Simulation summary

| Crystal | Space group | Functional | Result |
|---|---|---|---|
| Li2Sc(HPO4)(PO4) | No. 4 | r²SCAN shifted to the HSE06 gap | long-wavelength refractive index 1.63; high-frequency dielectric constant 2.66; refractive index at 589 nm 1.65; optical birefringence (λ → ∞) 0.020; birefringence (λ = 589 nm) 0.021; Abbe's number 66 |
| CrAt2 | No. 12 | r²SCAN+rVV10 shifted to the HSE06 gap | long-wavelength refractive index 2.40; high-frequency dielectric constant 5.75; refractive index at 589 nm 3.16; optical birefringence (λ → ∞) 0.135; birefringence (λ = 589 nm) 1.023; direct absorption edge (α = 1 μm⁻¹) 2.09 eV |
| Ba6AmCl2F12 | P-6 | r²SCAN shifted to the HSE06 gap | long-wavelength refractive index 1.64; high-frequency dielectric constant 2.68; refractive index at 589 nm 1.66; optical birefringence (λ → ∞) 0.010; birefringence (λ = 589 nm) 0.013; direct absorption edge (α = 1 μm⁻¹) 3.74 eV |
| Cu(SO2)2(PF6)2 | No. 43 | r²SCAN shifted to the HSE06 gap | long-wavelength refractive index 1.47; high-frequency dielectric constant 2.17; refractive index at 589 nm 1.48; optical birefringence (λ → ∞) 0.052; birefringence (λ = 589 nm) 0.056; Abbe's number 52 |